Crystal & Space group & Method & States at the Fermi level [per eV per atom] \\
\hline
MoZn$_3$ & Cmmm, No. 65 & r2SCAN & 0.16 \\
VCrC & Fdd2, No. 43 & r2SCAN & 0.58 \\
Y$_3$Pt$_8$Ag & R3m, No. 160 & r2SCAN & 0.53 \\
ScMnAl5 & P4/mmm & r2SCAN & 0.41 \\
Y$_5$Ir$_4$Ge$_{10}$ & P4/mbm, No. 127 & r2SCAN & 0.35 \\
Y$_4$Ni$_3$Ru & P4/mmm, No. 123 & r2SCAN & 0.48 \\
CaAu$_3$Si$_2$ & C2/m, No. 12 & r2SCAN & 0.34 \\
ZrCo2B2 & P21/m & r2SCAN & 0.48 \\